First-principles data

Rb$_4$Gd$_2$MgHfO$_8$ (Cmcm) was studied in an estimate of Ce³⁺'s light (r2SCAN+U ΔSCF and a learned potential's force constants), where its predicted Stokes shift ΔS of the Ce³⁺ activator equals 0.32 eV and its estimated spectral width of each of the two luminescence bands of trivalent cerium at 300 K equals 245 meV.
O$_{i}$ in Sc$_2$(SeO$_3$)$_3$ (P6$_3$/m) (under the most favorable growth conditions for the defect) was studied in r2SCAN with HSE06 band edges, where its E$_f$(q = +2, E$_F$ = E$_{VBM}$) equals 0.27 eV, its E$_f$(q = 0, E$_F$ = E$_{VBM}$) equals 1.01 eV and its E$_f$(q = -2, E$_F$ = E$_{VBM}$) equals 8.55 eV.
Within DFT-r2SCAN, CoPd (Cmmm) is found to have a modulus of the palladium nuclear quadrupole coupling e²Qq/h of 28.6 MHz and a highest Pd NQR frequency of 7.57 MHz.
LiNd6O4(BO3)3F2 (C2/c) was studied in DFT-r2SCAN, where its mean net atomic charge of Li from Bader analysis equals 0.90 e, its mean net atomic charge of Nd from Bader analysis equals 2.26 e, its mean net atomic charge of B from Bader analysis equals 2.41 e, its mean net atomic charge of O from Bader analysis equals -1.54 e and its mean net atomic charge of F from Bader analysis equals -0.84 e.
CuInI$_3$Br (P1) was studied in r2SCAN+rVV10, where its Cu–Br nearest-neighbor distance equals 2.47 Å, its In–Br nearest-neighbor distance equals 2.57 Å and its Cu–I nearest-neighbor distance equals 2.58 Å.
Within DFT-r2SCAN, double perovskite LiBa$_2$OsO$_6$ (110) (2 O termination above LiBa$_2$OsO$_2$) is found to have a vertical relaxation of surface oxygen (negative towards the centre of the slab) of -0.12 Å.
ThCr2Si2-type GdIr$_2$Si$_2$ was studied in DFT-r2SCAN, where its theoretical bandgap equals 0.0 eV.
Within DFT-r2SCAN, Ca3LaRhO6 (R-3c) is found to have an E above hull of 104 meV/atom, an E$_{coh}$ of 5.71 eV atom⁻¹ and a density ρ of 5.22 g/cc.